DFT results

cubic Cu₃Sb₄Y₃ (I-43d), O_{Sb} center, under the most favorable growth conditions for the defect by r²SCAN with HSE06 band edges → formation energy for EF in the middle of the band gap 4.01 eV
monoclinic Lu₂O₁₁Ti₄ (C2/c), F_{O} center, 8f site at (0.13, 0.2, 0.95), most favorable growth conditions for the defect by r²SCAN with HSE06 band edges (remark: further charges may be stable) → formation energy for EF in the middle of the band gap -1.01 eV
rhombohedral CaSeSrTe (R3m), N_{Te} center, under the most favorable growth conditions for the defect by r²SCAN+rVV10 with HSE06 band edges (remark: further charges may be stable) → formation energy for EF in the middle of the band gap 1.82 eV
Bi3Ga5O12 (Ia-3d), F on O's site, in the growth that favours it most by r²SCAN with HSE06 band edges (remark: further charges may be stable) → formation energy for EF in the middle of the band gap 0.86 eV
triclinic C₆H₅K₂NaO₇ (P-1), V_{Na} center, chemical potential limit: equilibrium with host decomposition phases by r²SCAN+rVV10 with HSE06 band edges → formation energy for EF in the middle of the band gap 1.19 eV
monoclinic FO₃PSn (P2₁/c), Pr_{Sn} center, under the most favorable growth conditions for the defect by r²SCAN+rVV10 with HSE06 band edges → formation energy for EF in the middle of the band gap 2.07 eV
β-P₄Ru, Si_{P} center, 2i, frac. coords. 0.21 0.7 0.88, growth conditions minimizing the defect's E_form by r²SCAN with HSE06 band edges → formation energy for EF in the middle of the band gap 0.79 eV
orthorhombic Li₂O (Pnma), Hᵢ center, under the most favorable growth conditions for the defect by r²SCAN with HSE06 band edges → formation energy for EF in the middle of the band gap 2.37 eV
orthorhombic Ba₃CaSi₂ (Ibam), V_{Ca} center, under the most favorable growth conditions for the defect by r²SCAN with HSE06 band edges (remark: further charges may be stable) → formation energy for EF in the middle of the band gap 1.69 eV
spinel N₄Sn₃ (Fd-3m), V_{Sn} center, position 16d, fractional coordinates 0.5, 0.5, 0.5, host decomposition products as chemical reservoirs by r²SCAN with HSE06 band edges (remark: further charges may be stable) → formation energy for EF in the middle of the band gap 5.39 eV
rhombohedral LuTe₂Tl (R-3m), Fe_{Lu} center, under the most favorable growth conditions for the defect by r²SCAN+rVV10 with HSE06 band edges (remark: further charges may be stable) → formation energy for EF in the middle of the band gap -0.03 eV
brannerite-type MgO₆V₂ (C2/m), Hᵢ center, under the most favorable growth conditions for the defect by r²SCAN with HSE06 band edges → formation energy for EF in the middle of the band gap -0.14 eV